## Cm$_{2}$AuP$_{2}$O [No. 12]
DFT-r2SCAN results
energy above hull: 6 meV/atom
cohesive energy: 5.19 eV/atom
states at Fermi level: 0.03 per eV per atom
unenhanced Sommerfeld coefficient: 0.10 ×10⁻⁴ k_B/K per atom
density: 10.89 g/cm³
net moment: 0.00 μB per formula unit

## Hf3AuN (hafnium gold nitride) [Pm-3m]
DFT-r2SCAN results
energy above hull: 114 meV/atom
cohesive energy: 6.47 eV/atom
states at Fermi level: 0.47 per eV per atom
unenhanced Sommerfeld coefficient: 5.60 mJ/(mol K²)
density: 14.71 g/cm³
formation energy with spin-orbit coupling: -1.025 eV/atom

## Ti2Pd3Pt3 [P63/mmc]
DFT-r2SCAN results
energy above hull: 0.0 meV/atom
cohesive energy: 5.66 eV/atom
states at Fermi level: 0.23 per eV per atom
unenhanced Sommerfeld coefficient: 4.40 mJ/(mol K²)
density: 13.94 g/cm³
formation energy with spin-orbit coupling: -0.815 eV/atom

## La$_{2}$Pd$_{3}$AgSn$_{4}$ [No. 115]
DFT-r2SCAN results
energy above hull: 6 meV/atom
cohesive energy: 4.38 eV/atom
states at Fermi level: 0.44 per eV per atom
unenhanced Sommerfeld coefficient: 10.4 mJ/(mol K²)
density: 8.48 g/cm³
formation energy with spin-orbit coupling: -0.771 eV/atom

## Ni$_{2}$CoGa [No. 12]
DFT-r2SCAN results
energy above hull: 83 meV/atom
cohesive energy: 4.38 eV/atom
states at Fermi level: 0.63 per eV per atom
unenhanced Sommerfeld coefficient: 5.96 mJ/(mol K²)
density: 9.09 g/cm³

## IrPd$_{7}$Pt$_{4}$ [No. 164]
DFT-r2SCAN results
energy above hull: 24 meV/atom
cohesive energy: 4.89 eV/atom
states at Fermi level: 1.54 per eV per atom
unenhanced Sommerfeld coefficient: 43.6 mJ/(mol K²)
density: 15.9 g/cm³
formation energy with spin-orbit coupling: -0.012 eV/atom

## SrGaIrO6 [P312]
DFT-r2SCAN results
energy above hull: 76 meV/atom
cohesive energy: 4.80 eV/atom
states at Fermi level: 0.40 per eV per atom
unenhanced Sommerfeld coefficient: 8.46 mJ/(mol K²)
density: 6.02 g/cm³
formation energy with spin-orbit coupling: -1.611 eV/atom

## La$_{6}$CoIr$_{2}$Au [No. 146]
DFT-r2SCAN results
energy above hull: 110 meV/atom
cohesive energy: 5.10 eV/atom
states at Fermi level: 0.71 per eV per atom
unenhanced Sommerfeld coefficient: 16.8 mJ/(mol K²)
density: 8.04 g/cm³
formation energy with spin-orbit coupling: -0.491 eV/atom

## PdAgZn$_{3}$ [No. 11]
DFT-r2SCAN results
energy above hull: 45 meV/atom
cohesive energy: 2.53 eV/atom
states at Fermi level: 0.25 per eV per atom
unenhanced Sommerfeld coefficient: 2.95 mJ/(mol K²)
density: 9.39 g/cm³

## La$_{2}$MgAu$_{3}$Ge$_{4}$ [No. 115]
DFT-r2SCAN results
energy above hull: 44 meV/atom
cohesive energy: 4.20 eV/atom
states at Fermi level: 0.37 per eV per atom
unenhanced Sommerfeld coefficient: 8.7 mJ/(mol K²)
density: 9.24 g/cm³
formation energy with spin-orbit coupling: -0.684 eV/atom

## Na$_{2}$PaNpTe$_{4}$ [No. 10]
r2SCAN+rVV10 results
energy above hull: 11 meV/atom
cohesive energy: 4.21 eV/atom
states at Fermi level: 0.29 per eV per atom
unenhanced Sommerfeld coefficient: 5.44 mJ/(mol K²)
density: 6.64 g/cm³
formation energy with spin-orbit coupling: -1.165 eV/atom

## Sr3PdAs4 [Immm]
r2SCAN+rVV10 results
energy above hull: 50 meV/atom
cohesive energy: 3.87 eV/atom
states at Fermi level: 0.19 per eV per atom
unenhanced Sommerfeld coefficient: 3.68 mJ/(mol K²)
density: 5.17 g/cm³

## Ba$_{4}$InO [No. 63]
r2SCAN+rVV10 results
energy above hull: 27 meV/atom
cohesive energy: 3.57 eV/atom
states at Fermi level: 0.20 per eV per atom
unenhanced Sommerfeld coefficient: 2.82 mJ/(mol K²)
density: 5.16 g/cm³

## Ba$_{6}$Ga$_{2}$Sb [No. 71]
DFT-r2SCAN results
energy above hull: 60 meV/atom
cohesive energy: 2.81 eV/atom
states at Fermi level: 0.42 per eV per atom
unenhanced Sommerfeld coefficient: 8.91 mJ/(mol K²)
density: 4.61 g/cm³

## MgHfNiZn [No. 216]
DFT-r2SCAN results
energy above hull: 80 meV/atom
cohesive energy: 3.80 eV/atom
states at Fermi level: 0.51 per eV per atom
unenhanced Sommerfeld coefficient: 4.80 mJ/(mol K²)
density: 8.64 g/cm³
formation energy with spin-orbit coupling: -0.250 eV/atom

## Y5Co2In4 [Pbam]
DFT-r2SCAN results
energy above hull: 24 meV/atom
cohesive energy: 4.08 eV/atom
states at Fermi level: 0.52 per eV per atom
unenhanced Sommerfeld coefficient: 13.4 mJ/(mol K²)
density: 6.55 g/cm³

## WMnNi$_{2}$ [No. 139]
DFT-r2SCAN results
energy above hull: 180 meV/atom
cohesive energy: 5.12 eV/atom
states at Fermi level: 0.56 per eV per atom
unenhanced Sommerfeld coefficient: 5.28 mJ/(mol K²)
density: 12.2 g/cm³
formation energy with spin-orbit coupling: 0.012 eV/atom

## La$_{2}$RhAu$_{3}$ [No. 25]
DFT-r2SCAN results
energy above hull: 56 meV/atom
cohesive energy: 4.72 eV/atom
states at Fermi level: 0.54 per eV per atom
unenhanced Sommerfeld coefficient: 7.68 mJ/(mol K²)
density: 11.1 g/cm³
formation energy with spin-orbit coupling: -0.798 eV/atom

## La2SnSi [P21/m]
DFT-r2SCAN results
energy above hull: 42 meV/atom
cohesive energy: 4.77 eV/atom
states at Fermi level: 0.57 per eV per atom
unenhanced Sommerfeld coefficient: 5.32 mJ/(mol K²)
density: 6.05 g/cm³
formation energy with spin-orbit coupling: -0.825 eV/atom

## Mg$_{2}$ZnSi [No. 38]
DFT-r2SCAN results
energy above hull: 105 meV/atom
cohesive energy: 2.46 eV/atom
states at Fermi level: 0.25 per eV per atom
unenhanced Sommerfeld coefficient: 2.40 mJ/(mol K²)
density: 3.15 g/cm³

## Ba$_{2}$Ag$_{3}$GaAl$_{4}$ [No. 115]
DFT-r2SCAN results
energy above hull: 86 meV/atom
cohesive energy: 3.25 eV/atom
states at Fermi level: 0.53 per eV per atom
unenhanced Sommerfeld coefficient: 12.6 mJ/(mol K²)
density: 5.49 g/cm³

## Mg$_{8}$Pt [No. 139]
DFT-r2SCAN results
energy above hull: 68 meV/atom
cohesive energy: 2.36 eV/atom
states at Fermi level: 0.32 per eV per atom
unenhanced Sommerfeld coefficient: 6.84 mJ/(mol K²)
density: 3.55 g/cm³
formation energy with spin-orbit coupling: -0.199 eV/atom

## Re2OBr8 [P-1]
r2SCAN+rVV10 results
energy above hull: 28 meV/atom
cohesive energy: 3.31 eV/atom
states at Fermi level: 0.20 per eV per atom
unenhanced Sommerfeld coefficient: 5.2 mJ/(mol K²)
density: 5.49 g/cm³
formation energy with spin-orbit coupling: -0.514 eV/atom

## Sr$_{2}$Mg$_{4}$Ge$_{3}$Si [No. 115]
DFT-r2SCAN results
energy above hull: 58 meV/atom
cohesive energy: 3.11 eV/atom
states at Fermi level: 0.24 per eV per atom
unenhanced Sommerfeld coefficient: 5.6 mJ/(mol K²)
density: 3.71 g/cm³

## Ca$_{12}$PtZn$_{6}$ [No. 204]
DFT-r2SCAN results
energy above hull: 104 meV/atom
cohesive energy: 2.27 eV/atom
states at Fermi level: 0.85 per eV per atom
unenhanced Sommerfeld coefficient: 38.2 mJ/(mol K²)
density: 3.24 g/cm³
formation energy with spin-orbit coupling: -0.190 eV/atom

## ScHf$_{3}$C$_{2}$S$_{2}$ [No. 156]
DFT-r2SCAN results
energy above hull: 42 meV/atom
cohesive energy: 7.04 eV/atom
states at Fermi level: 0.34 per eV per atom
unenhanced Sommerfeld coefficient: 6.40 mJ/(mol K²)
density: 9.27 g/cm³
formation energy with spin-orbit coupling: -1.508 eV/atom

## GdNi9In2 [P4/mbm]
DFT-r2SCAN results
energy above hull: 5 meV/atom
cohesive energy: 4.43 eV/atom
states at Fermi level: 0.77 per eV per atom
unenhanced Sommerfeld coefficient: 21.7 mJ/(mol K²)
density: 9.42 g/cm³

## Ba2Ag6In [P-3m1]
DFT-r2SCAN results
energy above hull: 57 meV/atom
cohesive energy: 2.84 eV/atom
states at Fermi level: 0.42 per eV per atom
unenhanced Sommerfeld coefficient: 9.00 mJ/(mol K²)
density: 7.66 g/cm³

## TaWN [No. 129]
DFT-r2SCAN results
energy above hull: 78 meV/atom
cohesive energy: 7.73 eV/atom
states at Fermi level: 0.22 per eV per atom
unenhanced Sommerfeld coefficient: 1.59 mJ/(mol K²)
density: 16.88 g/cm³
formation energy with spin-orbit coupling: -0.817 eV/atom

## Pt2AgIn4 [R-3m]
DFT-r2SCAN results
energy above hull: 91 meV/atom
cohesive energy: 3.83 eV/atom
states at Fermi level: 0.38 per eV per atom
unenhanced Sommerfeld coefficient: 6.30 mJ/(mol K²)
density: 10.29 g/cm³
formation energy with spin-orbit coupling: -0.412 eV/atom

## CaMg$_{3}$Ni$_{8}$ [No. 160]
DFT-r2SCAN results
energy above hull: 11 meV/atom
cohesive energy: 3.85 eV/atom
states at Fermi level: 0.76 per eV per atom
unenhanced Sommerfeld coefficient: 21.6 mJ/(mol K²)
density: 6.02 g/cm³

## Y$_{2}$TiGe$_{2}$ [No. 127]
DFT-r2SCAN results
energy above hull: 79 meV/atom
cohesive energy: 4.98 eV/atom
states at Fermi level: 0.44 per eV per atom
unenhanced Sommerfeld coefficient: 5.15 mJ/(mol K²)
density: 5.62 g/cm³